compound & space group & method & result \\
\hline
Hf$_3$Ti$_3$GaSb$_2$ & P$\bar{6}$2m & r2SCAN & conventional cell volume (9 atoms) 175.0 Å³ \\
FeCo$_3$ & R$\bar{3}$m & SevenNet-l3i5 (machine-learned potential) & volume of the unit cell (hexagonal axes) 124.4 Å³; number of atoms in the cell 12 \\